CaSnO3 [Imma], holes / HSE06+SOC / maximum PF/τ at room temperature 24 ×10¹⁰ W/(m K² s) / maximum PF/τ at 600 K 44 ×10¹⁰ W/(m K² s) / maximum PF/τ at 900 K 49 ×10¹⁰ W/(m K² s)